DFT results

- KN₃ (space group R3̄m): LDA conventional cell volume (hexagonal axes) 224.0 Å³, number of atoms in the cell 12, volume per atom 18.67 Å³
- BaO₆Pb₂Sr (space group I4̄2m): LDA unit-cell volume (20 atoms) 301.1 Å³, volume per atom 15.06 Å³
- Si(TeO3)2 (space group P21/c): PBE volume of the unit cell (18 atoms) 263.0 Å³, volume per atom 14.61 Å³
- MoO₁₂Te₃ (space group Cmmm): PET-OMat-S (machine-learned potential) cell volume V 445.8 Å³, number of formula units Z 2
- NdSb2O4Cl (space group P4/mmm): r²SCAN volume of the unit cell (Z = 1) 129.3 Å³
- Zr3TiPt4Pd8 (space group I4/mmm): EAM (force field) unit cell volume 537.6 Å³, number of formula units Z 2, volume per atom 16.80 Å³
- AgF₈Mo (space group P2₁): r2SCAN+U conventional cell volume (Z = 2) 332.4 Å³
- PbSSeZn (space group Pmm2): PBE unit cell volume (4 atoms) 105.9 Å³
- PRuSr (space group P4/nmm): r2SCAN+rVV10 unit-cell volume (Z = 2) 144.2 Å³
- Cl₈Mn₃Na₂ (space group R3̄m): PBE conventional cell volume (hexagonal axes, Z = 3) 962.9 Å³
- Co₈Ni (space group I4/mmm): r²SCAN unit-cell volume (Z = 2) 194.6 Å³
- Ga₃NSb₂ (space group Pmm2): r²SCAN conventional cell volume 262.1 Å³, number of atoms in the cell 12
- S₄TiZr (space group P3̄m1): LDA volume of the conventional unit cell 114.3 Å³, number of formula units Z 1
- Z phase (CrNNb): SOGGA volume of the unit cell (Z = 2) 64.83 Å³
- MgSc2Sn2 (space group P4/mbm): PBEsol unit cell volume (Z = 2) 227.0 Å³
- Cu₂GeHgS₃Se (space group Cm): PBEsol unit cell volume (Z = 2) 326.7 Å³, volume per atom 20.42 Å³